DFT results

With DFT-LDA, we obtain for In3GaO6 (#146) a volume of the unit cell (hexagonal axes) of 348.5 Å³ and a number of formula units Z of 3. With LAK, we obtain for CaPt3Cu2 (#191) a volume of the unit cell (Z = 1) of 106.0 Å³ and a volume per atom of 17.66 Å³.